Formula  Symmetry  Case  Method  Remark  Result
ordered Sc<sub>0.5</sub>Al<sub>0.5</sub>N  C2/m, No. 12  -  PBEsol  -  directional harmonic mean hole mass ⟨1/m<sub>h</sub>*⟩⁻¹ 0.473 mₑ; G<sub>VRH</sub> 82.35 GPa; Young's modulus (Voigt–Reuss–Hill average) 215.0 GPa; max. Γ phonon freq. (computed cell) 699.4 cm^-1; Voigt-Reuss-Hill Poisson ratio ν<sub>VRH</sub> 0.305; longitudinal sound velocity v<sub>l</sub> (polycrystalline) 9.004 km/s
Ga1 N6 Sc5  P-62m, No. 189  -  PBEsol  -  directional harmonic mean hole mass ⟨1/m<sub>h</sub>*⟩⁻¹ 0.374 mₑ; G<sub>VRH</sub> 69.52 GPa; Young's modulus (Voigt–Reuss–Hill average) 183.9 GPa; max. Γ phonon freq. (computed cell) 638.6 cm^-1; Voigt-Reuss-Hill Poisson ratio ν<sub>VRH</sub> 0.323; longitudinal sound velocity v<sub>l</sub> (polycrystalline) 8.049 km/s
ordered CdS<sub>0.5</sub>Se<sub>0.5</sub>  P3m1, No. 156  -  PBE  -  directional harmonic mean hole mass ⟨1/m<sub>h</sub>*⟩⁻¹ 0.279 mₑ
B1 rubidium hydride  -  biaxially strained by +0.75% in the (001) plane  r2SCAN  -  directional harmonic mean hole mass ⟨1/m<sub>h</sub>*⟩⁻¹ 0.937 mₑ
Al3 As2 P1  P3m1, No. 156  biaxially strained by -1% in the (10-10) plane  WC  -  directional harmonic mean hole mass ⟨1/m<sub>h</sub>*⟩⁻¹ 0.291 mₑ
zinc-blende BeSe  F-43m  -2.25% biaxial strain in the (001) plane, other dimensions held  PBE  -  directional harmonic mean hole mass ⟨1/m<sub>h</sub>*⟩⁻¹ 0.350 mₑ
Ruddlesden-Popper strontium orthotitanate  I4/mmm, No. 139  under biaxial strain of -3% in the (001) plane, other dimensions fixed  WC  -  directional harmonic mean hole mass ⟨1/m<sub>h</sub>*⟩⁻¹ 1.323 mₑ; E<sub>strained</sub> − E<sub>unstrained</sub> 28.71 meV atom⁻¹; mean in-plane stress σ<sub>∥</sub> (positive = tensile) -12.38 GPa
Hf1 O6 Si2  C222, No. 21  under biaxial strain of -2.4% in the (100) plane, other dimensions fixed  PBEsol  doubtful  directional harmonic mean hole mass ⟨1/m<sub>h</sub>*⟩⁻¹ 1.775 mₑ